Calculations on ZrZnCu$_4$ in F$\bar{4}$3m with r²SCAN+rVV10 yield a unit cell volume (24 atoms) of 321.7 Å³.

Calculations on Cs$_2$HgFeCl$_6$ in Fm$\bar{3}$m with r²SCAN+rVV10 yield a unit cell volume of 1113 Å³ and a number of formula units Z of 4.

With PBEsol, we obtain for ε-iron monosilicide in P2$_1$3 a unit cell volume of 86.50 Å³, a number of atoms in the cell of 8 and a volume per atom of 10.81 Å³.

With SevenNet-l3i5 (machine-learned potential), we obtain for TiTaO$_4$ in I4$_1$md a unit cell volume of 276.6 Å³ and a number of formula units Z of 4.

Calculations on In2Al3NSb4 in R3m with PET-MAD-S 1.6 (machine-learned potential) yield a unit cell volume (hexagonal axes, 30 atoms) of 822.8 Å³.

Calculations on BaTa2Se3S3 in Cm with HSE06 yield a unit cell volume (Z = 2) of 509.8 Å³.

With PBEsol, we obtain for KInS2 in R-3m a unit cell volume (hexagonal axes, 12 atoms) of 282.1 Å³.

Calculations on Fe$_3$RhN in Pm$\bar{3}$m with LDA yield a unit cell volume (Z = 1) of 50.72 Å³ and a volume per atom of 10.14 Å³.

With r2SCAN, we obtain for Ba₄Cu₄TeSSe₄ in P-1, No. 2 a unit cell volume of 361.9 Å³ and a number of formula units Z of 1.

Calculations on cubic indium nitride with PBEsol yield a unit cell volume (8 atoms) of 124.2 Å³ and a volume per atom of 15.52 Å³.

With HSE06, we obtain for HfSi5C4Ge2 in P3m1 a unit cell volume of 168.8 Å³ and a number of formula units Z of 1.

With r2SCAN, we obtain for delta-YH2 in Fm-3m a unit cell volume (12 atoms) of 140.6 Å³.

With r²SCAN+rVV10, we obtain for Na$_2$LiGdBr$_6$ in R3 a unit cell volume (hexagonal axes, 30 atoms) of 860.7 Å³ and a volume per atom of 28.69 Å³.

With MACE-MPA-0 (machine-learned potential), we obtain for ZnGaNO in Pca2$_1$ a unit cell volume of 193.7 Å³ and a number of formula units Z of 4.

With r²SCAN+rVV10, we obtain for BeIn$_2$Se$_4$ in I$\bar{4}$2m a unit cell volume (Z = 2) of 359.2 Å³ and a volume per atom of 25.66 Å³.

With PET-MAD-S 1.6 (machine-learned potential), we obtain for Ge$_2$SiC in Pmm2 (remark: doubtful: it relaxed to a cell whose proportions differ from the given one's by over 8%) a unit cell volume of 63.63 Å³, a number of atoms in the cell of 4 and a volume per atom of 15.91 Å³.